Computed values

## Ba2LaNbO6 (space group C2/m), Y-on-Ba substitution (YBa)
r2SCAN with HSE06 band edges results
remark: further charges may be stable
FWHM at 300 K of the luminescence from hole capture by a centre of charge 0: 0.65 eV

## Ba2InTaO6 (space group Fm-3m), Co on Ta's site, in the growth that favours it most
r2SCAN with HSE06 band edges results
defect formation energy at the valence band maximum (q = 0): 1.41 eV
defect formation energy at the valence band maximum (q = -1): 3.02 eV
defect formation energy at the valence band maximum (q = -2): 5.40 eV

## BSeF (space group R3m), at 300 K
r2SCAN+rVV10 results
cubic force at classical thermal amplitudes (% of harmonic): 15

## N-melilite (Y2Si3O3N4)
r2SCAN results
shear modulus μ: 102 GPa
Young's modulus (Y): 255 GPa
lateral contraction ratio ν: 0.25
density: 4.30 g/cm3
bulk modulus (K): 170 GPa
universal anisotropic index: 0.14

## AgCd2GaSe4 (space group I-42m)
r2SCAN+rVV10 results
remark: without LO-TO splitting
maximum zone-center phonon frequency (no LO-TO splitting): 242 cm^-1

## SrCaAl4O8 (space group F-43m)
r2SCAN results
remark: without LO-TO splitting
maximum zone-center phonon frequency (no LO-TO splitting): 810 cm^-1

## La2RuP (space group Amm2)
r2SCAN results
formation energy: -0.9 eV per atom

## Sc4RuZn3 (space group P4/mmm)
r2SCAN results
bulk resistivity times mean free path along the axis where the product is largest: 12.1 ×10⁻¹⁶ Ω m²

## CsIn2CrF6 (space group Pnnm)
r2SCAN+U results
hole effective mass along the a axis: 3.2 m0
hole effective mass along [001]: 8.1 m0
hole effective mass along b: 15 m0

## HgZn3Se4 (space group Pmn21), Se on Zn's site, site 2a at 0 0.83 0.49
r2SCAN+rVV10 with HSE06 band edges results
transition level ε(2+/+) measured from the VBM: 0.20 eV
transition level ε(2+/+) measured down from the CBM: 1.49 eV
transition level ε(+/0) measured from the VBM: 0.43 eV
donor ionization energy (+/0): 1.26 eV
transition level ε(0/2-) measured from the VBM: 1.34 eV
transition level ε(0/2-) measured down from the CBM: 0.35 eV

## SrPtGa3 (1 0 0) (space group Cmcm), 12.6 Å film
HSEsol results
remark: doubtful
N(E) within ~0.2 eV of E_F: 0.313 states/eV per atom

## A-type La2O3, Al-O pair (Al_La–O_i)
HSE06 results
remark: the host may rearrange around Al_La–O_i(+2); shallow levels aren't counted
upper limit of the stable charge-state range: 2 e

## In5Ga2 (space group P4/mbm)
r2SCAN results
average volume per atom: 25 Å³/atom

## CoGaRhO4 (space group P4122)
r2SCAN+U results
largest phonon frequency in the Brillouin zone: 662 cm^-1
phonon band centre: 382 cm^-1
Debye temperature from the mean lattice vibrational frequency: 732 K
widest gap in the phonon density of states: 0 cm^-1
zero-point energy correction: 71.0 meV/atom
c_V(298 K): 0.439 J/g·K

## AgSbS2 (space group Fdd2)
r2SCAN shifted to the HSE06 gap results
calculated onset–gap separation (E_onset − E_gap): 0.13 eV
direct absorption onset at α = 10 μm⁻¹: 1.85 eV
absorption coefficient at 589 nm from direct transitions: 19 per μm
ideal solar conversion efficiency of a 0.5 micron thick PV cell without phonon-assisted absorption: 28.0 %

## Ba2Zn4Ga3Al (space group P-4m2)
r2SCAN results
shear modulus μ: 35.5 GPa
Young's modulus (Y): 86.9 GPa
lateral contraction ratio ν: 0.23
density: 5.83 g/cm3
bulk modulus (K): 52.8 GPa
universal anisotropic index: 0.58

## BiTeSe3 (space group P21/m)
BEEF-vdW results
N(E) within ~0.2 eV of E_F: 0.430 states/eV per atom

## ScPd4In3 (space group I4/mmm)
r2SCAN results
real part of the dielectric function at 633 nm: -3.0
ε″(633 nm): 15

## Nb4GeB (space group P4/mcc)
r2SCAN results
intraband plasma frequency: 3.45 eV
√⟨v_F²⟩: 4.05 ×10⁵ m/s
product of electrical resistivity ρ and carrier mean free path λ: 17.4 ×10⁻¹⁶ Ω m²
minimum plasma frequency: 3.10 eV
maximum plasma energy ħω_p: 4.05 eV
resistivity–mean free path product along the best axis: 12.9 ×10⁻¹⁶ Ω m²

## Ba3Sc2Bi4 (space group C2/m)
r2SCAN+rVV10 results
elastic tensor component C44: 15.0 GPa
elastic tensor component C55: 15.5 GPa
elastic tensor component C66: 18.6 GPa
elastic tensor component C15: 3.8 GPa
elastic tensor component C25: 0.4 GPa
elastic tensor component C35: 4.7 GPa

## InNb4Te4Se4 (space group R3m)
r2SCAN+rVV10 shifted to the HSE06 gap results
calculated onset–gap separation (E_onset − E_gap): 0.12 eV
direct absorption onset at α = 10 μm⁻¹: 1.43 eV
absorption coefficient at 589 nm from direct transitions: 17 per μm
ideal solar conversion efficiency of a 0.5 micron thick PV cell without phonon-assisted absorption: 27.4 %

## corundum-type chromia(01-12)/cubic zinc sulfide (110) junction
r2SCAN+rVV10 with HSE06 band edges results
hole barrier from Cr2O3 into ZnS: -0.591 eV
electron barrier from ZnS into Cr2O3: 0.550 eV

## Ba2CaCr2F14 (space group P2/c)
HSE06 results
calculated band gap: 2.9 eV

## Sr2CoZnN (space group P4/mmm)
r2SCAN results
intraband plasma frequency: 2.98 eV
√⟨v_F²⟩: 4.09 ×10⁵ m/s
product of electrical resistivity ρ and carrier mean free path λ: 24.8 ×10⁻¹⁶ Ω m²
minimum plasma frequency: 2.90 eV
maximum plasma energy ħω_p: 3.15 eV
resistivity–mean free path product along the best axis: 22.7 ×10⁻¹⁶ Ω m²

## Sr2Sn(Se4)(OH)6·6H2O (space group P-1)
r2SCAN + SOC results
remark: The undoped crystal's own electrons and holes change the coefficient by 10 μV/K or more up to 10¹⁸ per cm³ at 600 K and up to 10¹⁹ at 900 K, and the second set's often at heavier doping and lower temperature too. Those values, of which some even have their sign reversed, hang on the gap, and on giving electrons and holes the same relaxation time. r2SCAN usually makes a gap too narrow. HSE06 gives these bands a gap of 1.45 eV
electrical conductivity per relaxation time σ/τ of the undoped material in its most conductive direction at 600 K: 0.012 ×10¹⁸ per Ω m s
electrical conductivity per relaxation time σ/τ of the undoped material in its most conductive direction at 900 K: 0.26 ×10¹⁸ per Ω m s
undoped electrical conductivity normalised by relaxation time τ (second principal axis, 600 K): 0.0036 ×10¹⁸ per Ω m s
undoped electrical conductivity normalised by relaxation time τ (second principal axis, 900 K): 0.068 ×10¹⁸ per Ω m s
smallest principal value of intrinsic σ/τ at 600 K: 3.4e-05 ×10¹⁸ per Ω m s
smallest principal value of intrinsic σ/τ at 900 K: 0.00062 ×10¹⁸ per Ω m s

## SrWO4 (space group P4/nbm), N-on-O substitution (NO)
HSE06 results
remark: further charges may be stable
acceptor ionization energy (0/-): 2.48 eV
transition level ε(0/-) measured down from the CBM: 2.86 eV

## Cs2K2HgBi2 (space group R-3m)
r2SCAN+rVV10 results
formation energy: -0.5 eV per atom

## Na3Ag2HP4O14 (space group P-1)
HSE06 results
magnitude of the largest Ag magnetic moment within atomic spheres: 0.54 μB

## BiSnIrO6 (space group P-31c)
r2SCAN results
elastic tensor component C11: 254 GPa
elastic tensor component C12: 138 GPa
elastic tensor component C13: 98.7 GPa
elastic tensor component C33: 136 GPa
elastic tensor component C44: 70.4 GPa
elastic tensor component C15: 18.6 GPa

## BiAuO2 (space group C2/c)
r2SCAN results
average volume per atom: 20 Å³/atom

## K3ScZr2S6 (space group C2/m)
r2SCAN results
ħω_p (intraband, unscreened): 2.93 eV
smallest eigenvalue of the unscreened plasma frequency tensor: 1.04 eV
energy of the lowest plasmon mode: 1.45 eV
extent of the optically clear region above the plasmon energy: 1.30 eV
solar absorptance α_s (opaque): 72 %
daylight transmittance of a 10 nm film: 90 %

## Co3Cr4(PO4)6 (space group P-1), at 600 K
r2SCAN+U results
κ_L along a: 3.5 W/mK
κ_L,b: 3.1 W/mK
κ_ph ∥ c: 3.2 W/mK